Computed values

Q: What does r2SCAN give for FeCoRhGa [F-43m]?
A: The density ρ is 9.47 g/cm³, the E$_{hull}$ (compound itself excluded from the hull) is 68 meV/atom, the cohesive energy per atom is 4.82 eV/atom and the total DOS at the Fermi energy is 0.19 per eV per atom.

Q: What does r2SCAN give for orthorhombic Rb$_2$BaO$_4$ [Ibam]?
A: The formation energy from the elements is -1.5 eV/atom.

Q: What does r2SCAN give for hexagonal intermetallic CaPt$_2$Zn$_3$ [P6/mmm]?
A: The density ρ is 9.99 g/cm³, the E$_{hull}$ (compound itself excluded from the hull) is 24 meV/atom, the cohesive energy per atom is 3.68 eV/atom and the total DOS at the Fermi energy is 0.33 per eV per atom.

Q: What does PBEsol give for CuAu-ordered AlGaN$_2$ ((001)-plane biaxial strain: -1%) (remark: doubtful)?
A: The out-of-plane strain ε$_⊥$ for the (001) orientation is 1.103 %.

Task: estimate the HSE06 result for CdZn3Te4 [Cm].
Answer: calculated minimum direct band gap 1.88 eV, density ρ 5.57 g/cm³ and E$_{hull}$ (compound itself excluded from the hull) 17 meV/atom

Task: estimate the PBEsol result for Tl2SiF6 [Fm-3m].
Answer: minimum optical phonon frequency ω$_{min}$ at the Γ point (imaginary modes negative) 43.78 1/cm

Task: estimate the optB86b-vdW result for rhombohedral LuOCl [R$\bar{3}$m].
Answer: density ρ 6.85 g/cm³ and E$_{hull}$ (compound itself excluded from the hull) -101 meV/atom

Task: estimate the PBE result for tetragonal rubidium lithium tungsten oxide (RbLiWO$_4$) [I$\bar{4}$].
Answer: formation energy from the elements -2.3 eV/atom

Q: What does WC give for the (100) surface of CoCu4 [C2/m] (7.3 Å film)?
A: The work function φ is 4.7 eV.

Task: estimate the r2SCAN+rVV10 result for trigonal copper platinum bromide (Cu$_2$PtBr$_6$) [P$\bar{3}$1m].
Answer: density ρ 6.56 g/cm³, E$_{hull}$ (compound itself excluded from the hull) 61 meV/atom and cohesive energy per atom 2.90 eV/atom

Q: What does HSE06 give for rhombohedral cesium lutetium chloride (Cs$_3$Lu$_2$Cl$_9$) [R3m]?
A: The calculated minimum direct band gap is 6.31 eV.

Q: What does HSE06@PBE give for zinc blende BeS?
A: The calculated lowest direct band-gap energy E$_{dir}$ is 6.830 eV.

Q: What does r2SCAN+rVV10, averaged at 300 K give for triclinic Ge$_2$SiH [P$\bar{1}$]?
A: The average effective mass of holes is 0.47 mₑ.

Q: What does PET-OMat-S+D3(BJ) (machine-learned potential) give for BeZnSeTe [P3m1] (-1.5% biaxial strain in the (0001) plane)?
A: The atomic volume is 22 Å³ per atom.

Q: What does r2SCAN linear response give for orthorhombic FeCaOSe [Cmc2$_1$]?
A: The spin-wave bandwidth (linear response) is 85 meV, the linear-response Curie–Weiss temperature Θ$_{CW}$ is -422 K, the magnon velocity v$_m$ calculated by the linear-response method is 29.9 km/s and the Néel temperature in the mean-field approximation (linear response) is 557 K.

Q: What does PET-OMAD-S (machine-learned potential) give for trigonal lutetium yttrium oxide (LuYO$_3$) [P3m1]?
A: The atomic volume is 13 Å³ per atom.

Q: What does r2SCAN give for orthorhombic copper chromium oxide (CuCrO$_4$) [Cmcm]?
A: The modulus of rigidity (G) is 41 GPa and the Young's modulus E is 106 GPa.

Q: What does r2SCAN+U give for rhombohedral gold chromium oxide (AuCrO$_2$) [R$\bar{3}$m]?
A: The calculated minimum direct band gap is 2.11 eV.

Q: What does r2SCANh give for monoclinic BaGe$_2$S$_5$ [C2]?
A: The magnetic moment per atom is 0.0 μB/atom.

Task: estimate the PET-OMAD-S (machine-learned potential) result for hexagonal Nb$_3$Na$_2$S$_6$Te [P$\bar{6}$2m].
Answer: minimum optical phonon frequency ω$_{min}$ at the Γ point (imaginary modes negative) 19.28 1/cm

Task: estimate the PBEsol result for beta-LiAl [Fd-3m] (+1% biaxial strain in the (001) plane).
Answer: e-ph coupling constant 0.268 and mean free path l$_e$ of conduction electrons at 300 K 12.51 nm

Task: estimate the WC result for CsCl-type RuSc.
Answer: near-Fermi-level density of states (DOS, window half-width ≈ 0.4 eV) 0.908 states/eV per atom

Task: estimate the r2SCAN+rVV10 result for cubic rubidium zinc chloride (Rb$_3$ZnCl$_5$) [Fm$\bar{3}$m].
Answer: density ρ 2.54 g/cm³, E$_{hull}$ (compound itself excluded from the hull) 81 meV/atom and cohesive energy per atom 3.18 eV/atom

Q: What does PBE give for hexagonal intermetallic Gd$_3$Mg$_5$Ag [P$\bar{6}$2m]?
A: The formation energy from the elements is -0.1 eV/atom.